DFT results

tetragonal calcium niobium nickel arsenide (Ca2NbNi3As4) [P-4m2], neutral As vacancy (site 3 of 3), 30-atom cell; HISS; density of states N(E) averaged over approximately EF ± 0.4 eV: 0.356 states/eV per atom
rhombohedral barium titanium tantalum oxide (Ba7Ti2Ta4O21) [R-3m]; r2SCAN meta-GGA (remark: without LO-TO splitting); top zone-centre optical mode: 863 cm-1
CrCo2InC [P4/mmm]; r2SCAN meta-GGA; Vzz at the Cr nucleus: -8.97 ×10²¹ V/m²; chromium electric field gradient (EFG) asymmetry parameter: 0.00; Cr NQCC (absolute value): 32.5 MHz; highest zero-field quadrupole resonance frequency of the Cr nuclei: 16.3 MHz; Vzz at the Co nucleus: 3.40 ×10²¹ V/m²; cobalt electric field gradient (EFG) asymmetry parameter: 0.19
orthorhombic Pb2OClF [Cmme]; r2SCAN meta-GGA; calculated derivative of the smallest direct gap with respect to ln V: 3.13 eV; K: 38.2 GPa